{"compound": "Ir3Ru", "space_group": "#194", "system": "(10-11) surface, 9.6 Å thick layer", "method": "optB88-vdW", "DOS within ~0.2 eV of E_F [states/eV per atom]": 1.204}
{"compound": "rhombohedral silver bismuth selenide", "method": "r2SCAN meta-GGA", "modulus of rigidity [GPa]": 20.0, "E [GPa]": 54.2, "Poisson coefficient": 0.35, "crystallographic density D_x [g/cm^3]": 7.93, "B [GPa]": 60.8, "A^U": 0.29, "experimental value": "AgBiSe2 (room-temperature phase, hexagonal, P-3m1): density 7.94 g/cm³ (298 K, X-ray)"}
{"compound": "Ga9HfSc2", "space_group": "#123", "method": "r2SCAN meta-GGA", "reflectance at 450 nm [%]": 67, "reflectance at 550 nm [%]": 65, "reflectance at 633 nm [%]": 63, "reflectance at 650 nm [%]": 63}
{"compound": "ScAsS", "space_group": "#129", "method": "r2SCAN meta-GGA", "bare conduction-electron plasma energy E_p [eV]": 5.44, "smallest eigenvalue of the unscreened plasma frequency tensor [eV]": 0.47, "lowest plasmon energy [eV]": 19.49, "solar energy absorption of an opaque layer [%]": 46, "hyperbolic bandwidth [eV]": 1.02}
{"compound": "BeFe4As2", "space_group": "#140", "method": "r2SCAN meta-GGA", "computed band-gap energy [eV]": 0.00}
{"compound": "Ho5Ir4Si10", "space_group": "P4/mbm", "method": "r2SCAN meta-GGA", "shortest Si–Si bond length [Å]": 2.36, "nearest-neighbour bond length d(Ir–Si) [Å]": 2.37, "nearest-neighbour bond length d(Ho–Si) [Å]": 2.86}
{"compound": "In3AgCu2La3", "space_group": "#189", "method": "r2SCAN meta-GGA", "average Bader charge of La [e]": 1.33, "average Bader charge of Cu [e]": -0.94, "average Bader charge of Ag [e]": -0.83, "average Bader charge of In [e]": -0.43}
{"compound": "Hf3V3GeSi2", "space_group": "#189", "method": "LAK", "remark": "doubtful: it includes the strain energy of another functional's geometry", "ΔE_f [eV per atom]": -0.22}
{"compound": "Na2PtSe2", "space_group": "Cmc21", "system": "Mg on Na's site, site 4a at 0 0.06 0", "method": "r2SCAN with HSE06 band edges", "(1+/1-) CTL above the VBM [eV]": 1.57, "(1+/1-) CTL below the CBM [eV]": 0.25}
{"compound": "C16H12N8Te2", "space_group": "#2", "method": "r2SCAN meta-GGA", "computed band-gap energy [eV]": 2.02}
{"compound": "Al3BP3As", "space_group": "Pmm2", "method": "r2SCAN meta-GGA", "computed band-gap energy [eV]": 1.08}
{"compound": "AgAcCaTe3", "space_group": "#11", "system": "Ac antisite on the Ca site, under the most favorable growth conditions for the defect", "method": "r2SCAN+rVV10 with HSE06 band edges", "formation energy with the Fermi level at midgap [eV]": 0.29}
{"compound": "YLa2K3O6", "space_group": "#12", "method": "r2SCAN meta-GGA", "electron effective mass [m_0]": 0.82}
{"compound": "Zr3GeO8", "space_group": "I-42m", "system": "Sb on Ge's site", "method": "HSE06 hybrid DFT", "(1+/1-) CTL above the VBM [eV]": 3.99, "(1+/1-) CTL below the CBM [eV]": 1.73}
{"compound": "Sb2TeO6", "space_group": "#68", "method": "HSE06 hybrid DFT", "computed direct gap E_g,dir [eV]": 2.455, "median energy of optical transitions [eV]": 7.183}
{"compound": "Ca5SrTe6", "space_group": "#12", "method": "PET-OMat-S (machine-learned potential)", "frequency of the lowest Γ-point optical mode (negative values denote imaginary frequencies) [cm^-1]": 67.51, "average lattice thermal conductivity at 300 K [W/(m·K)]": 4.786, "isotropic average of the lattice thermal conductivity tensor at 300 K in the absence of isotopic disorder [W/(m·K)]": 4.876}